We ran DFT (LDA) on NbHfK₂O₆ (space group No. 225) and found that its ΔEf is -2.9 eV atom⁻¹.
We ran r2SCAN+U and HSE06 on α-Mn₂GeO₄ and found that its centre of the most intense infrared absorption band is 681 cm^-1, its highest infrared intensity among the vibrational modes is 498 km/mol, its total IR intensity is 3872 km/mol and its highest polar longitudinal optical phonon frequency is 818 cm^-1.
When Eu₂RbF₇ (space group No. 65) is calculated with DFT (r2SCAN), the shortest Eu–F distance is 2.23 Å and the shortest Rb–F distance is 3.10 Å.
We ran r2SCAN+rVV10 with HSE06 band edges on tetragonal Ga₂AsP(001) [zincblende (100)] on top of cubic BeTe(100), coincidence cell 2 (remark: not checked against measurements) and found that its VBO (Ga₂AsP relative to BeTe) is -0.20 eV and its CBO (Ga₂AsP relative to BeTe) is -0.82 eV.
When TiO₂(100) [P4₂/mnm] with a tetragonal Ta₂B(101) overlayer is calculated with r2SCAN+rVV10, the smallest cross-interface atomic separation is 1.92 Å and the interface dipole Δ is -1.79 eV.
When AgAu5Ge (space group P4/mmm) is calculated with DFT (r2SCAN), the real part of the dielectric constant at a wavelength of 633 nm is -16 and the imaginary permittivity ε″ at 633 nm is 12.
We ran DFT (r2SCAN) on Y₈C₃OS₃ (space group No. 166) and found that its shear modulus is 74.2 GPa, its Young's modulus of elasticity is 180 GPa, its Poisson coefficient is 0.22, its volumetric mass density is 4.89 g/cm3, its bulk modulus of elasticity is 105 GPa and its universal elastic anisotropy (AU) is 0.24.
When CaHfCu10 (space group Pmmm) is calculated with DFT (r2SCAN), the DOS(EF) (with SOC) is 0.53 per eV per atom and the spin-orbit-corrected cohesive energy E_coh is 3.99 eV atom⁻¹.
When PtCaBa₂O₆ (space group No. 225) is calculated with DFT (r2SCAN), the unsigned on-site spin magnetic moment (Pt, w/ SOC) is 0.50 μ_B, the unsigned on-site spin magnetic moment (O, w/ SOC) is 0.14 μ_B and the total spin moment (SOC included) is 1.63 μB per formula unit.
We ran DFT (r2SCAN) on Cr₄Cu₃LaO₁₂ (space group No. 204) and found that its B0 is 228 GPa.
We ran DFT (r2SCAN) on PdNi₂Ge₂ (space group No. 71) and found that its real part of the dielectric constant at a wavelength of 633 nm is -2.4 and its imaginary permittivity ε″ at 633 nm is 17.
We ran DFT (r2SCAN) on Nb₅Si₃ (space group No. 140) and found that its minimum Grüneisen parameter of zone-center modes above 50 cm⁻¹ is 1.01, its Grüneisen parameter γ of the highest Γ-point mode is 1.41, its pressure coefficient dν/dP of the highest optical mode at Γ is 3.29 cm⁻¹ per GPa, its ω_max(Γ) without LO-TO splitting is 476 cm^-1, its pressure coefficient of the highest-frequency Raman mode is 3.29 cm⁻¹ per GPa and its bulk modulus K under hydrostatic loading is 204 GPa.
When Ru₃ZrC (space group No. 221) is calculated with HSE06 + spin-orbit coupling, the ratio of electrical conductivity to relaxation time at 300 K without doping is 330 ×10¹⁸ per Ω m s, the ratio of electrical conductivity to relaxation time at 600 K without doping is 330 ×10¹⁸ per Ω m s and the ratio of electrical conductivity to relaxation time at 900 K without doping is 340 ×10¹⁸ per Ω m s.
When C7H6N2 (space group P21) is calculated with SCAN+rVV10, the me* is 2.81 m_e.
We ran r2SCAN+rVV10 on HfGeTe4 (space group Cmc21) and found that its 11 component of the elastic stiffness tensor in Voigt notation is 92.5 GPa, its 12 component of the elastic stiffness tensor in Voigt notation is 14.8 GPa, its 13 component of the elastic stiffness tensor in Voigt notation is 14.7 GPa, its 22 component of the elastic stiffness tensor in Voigt notation is 31.4 GPa, its 23 component of the elastic stiffness tensor in Voigt notation is 14.6 GPa and its 33 component of the elastic stiffness tensor in Voigt notation is 77.6 GPa.
When MgGdCsS₃ (space group No. 63) is calculated with an estimate of Ce³⁺'s light (r2SCAN+U ΔSCF and a learned potential's force constants, scaled to measurement), the est. Ce(III) 5d-to-4f transition energy in emission is 2.55 eV.
When ZnRh₅Mg₆ (space group No. 71) is calculated with DFT (r2SCAN), the width of the hyperbolic region is 0.00 eV and the average interband ε₂ between 800 and 2500 nm is 33.
We ran r2SCAN+rVV10 on a-SnAlInOx (Sn:Al:In = 69:19:12) (remark: a learned potential made the glass) and found that its gravimetric density is 6.129 g/cm3, its Young's modulus of elasticity is 136.124 GPa, its mean coordination of the cations is 5.659, its mean nearest-neighbour bond distance is 2.042 Å and its formation energy per atom (E_form) is -1.981 eV atom⁻¹.
When CuSeO₄·H₂O (space group No. 2) is calculated with DFT (r2SCAN), the electron effective mass me* along the a direction is 30 m_e.
We ran DFT (r2SCAN) on Y2Rh2Au (space group P4/mbm) and found that its avg. Bader vol. (Y) is 14.6 Å³, its avg. Bader vol. (Rh) is 22.5 Å³ and its avg. Bader vol. (Au) is 26.2 Å³.
We ran DFT (r2SCAN) on VCoIr2 (space group P4/mmm) and found that its 11 component of the elastic stiffness tensor in Voigt notation is 440 GPa, its 12 component of the elastic stiffness tensor in Voigt notation is 190 GPa, its 13 component of the elastic stiffness tensor in Voigt notation is 201 GPa, its 33 component of the elastic stiffness tensor in Voigt notation is 438 GPa, its 44 component of the elastic stiffness tensor in Voigt notation is 210 GPa and its 66 component of the elastic stiffness tensor in Voigt notation is 252 GPa.
We ran r2SCAN+rVV10 on Pm-3m BaMoO3(100) on Fm-3m Al(100) and found that its interfacial work of separation is 2.41 J/m², its smallest cross-interface atomic separation is 1.98 Å and its work function of BaMoO₃ minus that of Al is -1.12 eV.
When Ag2CdSnTe3S (space group Cm) (at 300 K) is calculated with r2SCAN+rVV10, the lattice component of thermal conductivity (κl) is 0.70 W/m·K, the kL (no isotope scattering) is 0.71 W/m·K, the polycrystalline lattice thermal conductivity (100 nm grain size) is 0.52 W/m·K, the phonon thermal diffusivity is 0.54 mm²/s, the CV is 1.30 MJ/(m³ K) and the mode-heat-capacity-weighted average anharmonic linewidth as a percentage of frequency is 6.3.
We ran r2SCAN+rVV10 on AsF₆B (space group No. 2) and found that its atomic volume is 14 A^3/atom.
We ran DFT (r2SCAN) on Sn₂CdPbTe₃Se (space group No. 47) and found that its volumetric mass density is 6.901 g/cm3, its mean distance to the closest neighbouring atom is 3.034 Å, its cell parameter a is 4.373 Å, its b is 6.363 Å, its unit-cell edge length c is 8.811 Å and its mean interatomic distance between selenium and its 6 nearest neighbouring atoms is 3.055 Å.
When Sn₃Se₄ (space group No. 14) is calculated with DFT (r2SCAN) (remark: doubtful: it includes the strain energy of another functional's geometry), the ΔEf is -0.3 eV atom⁻¹.
When the (0001) surface of C14 YMg2 (space group P63/mmc) (ending in 3 Mg over Y and, on the other side, ending in Y over Mg) is calculated with DFT (r2SCAN), the mean E_surf is 1.01 J/m² and the directionally averaged mean tensile surface stress f is 0.5 N/m.
We ran r2SCAN+rVV10 on SnPbSe₂ (space group No. 123) and found that its ΔEf is -0.5 eV atom⁻¹.
We ran DFT (r2SCAN) on Hf6CrMn3Ga2N2 (space group Ima2) and found that its ΔEf is -0.8 eV atom⁻¹.
We ran PET-MAD-S 1.6+D3(BJ) (machine-learned potential) on a Si substitutional on Ge (Si_Ge) in Mg₂Ge₂PAs₃ (space group No. 5) (substitution level 1/8) and found that its substitution energy E_sub is -0.3 eV.
When HgGa4Sb4Te (space group R3m) (at 300 K) is calculated with r2SCAN+rVV10, the median vg of heat-carrying phonons along the direction of lowest κ is 1.2 km/s and the median phonon scattering time for heat-carrying modes in the direction of poorest heat conduction is 16 ps.
When beta-B₂O₃ is calculated with DFT (PBEsol), the frequency of the lowest Γ-point optical mode (negative values denote imaginary frequencies) is 278.0 cm^-1, the average ε∞ is 3.038 and the direction-averaged n(0) is 1.743. As measured, B2O3 (amorphous) has a refractive index of 1.463 (at 589 nm).